r²SCAN+rVV10 predicts that InSe (0001) [P6$_{3}$/mmc] on a rhombohedral NaInSe$_{2}$ (01$\bar{1}$2) substrate has a work of separation of 0.191 J/m², a shortest distance across of 3.54 Å and an interface dipole of -0.0171 eV. HSE06 predicts that Ga$_{2}$Se$_{2}$Te [I4$_{1}$md, No. 109] (uniaxial strain ε = -0.5% along [001]) has a calculated band gap of 2.6 eV.